compound & space group & functional & remark & result \\
\hline
FrY(BH4)4 & I41/a & r2SCAN & - & mean Bader basin volume V$_{Bader}$ of Fr 45.7 Å^3; mean Bader basin volume V$_{Bader}$ of Y 13.6 Å^3; mean Bader basin volume V$_{Bader}$ of B 4.0 Å^3; mean Bader basin volume V$_{Bader}$ of H 11.3 Å^3 \\
Ti2TaC3 & P-3m1 & RPA@r²SCAN & doubtful: it includes the strain energy of another functional's geometry & ΔE$_{f}$ -0.90 eV per atom \\
BaAu$_{2}$As$_{2}$ & C2/m & r2SCAN & - & optical absorption per unit volume of a small spherical particle in water between 400 and 700 nm 15 μm²/μm³; optical absorption per unit volume of a small spherical particle in water between 700 and 1350 nm 4.6 μm²/μm³ \\
TlFeS$_{2}$ & C2/m & r²SCAN and HSE06 & - & clamped-ion dielectric permittivity ε(∞) 6.74; ionic dielectric constant 16.4; refractive index 2.60; linear birefringence 0.376; reflectance in the transparent region below the gap 0.197; electronic polarizability α$_{e}$ 15.4 Å³ per formula unit \\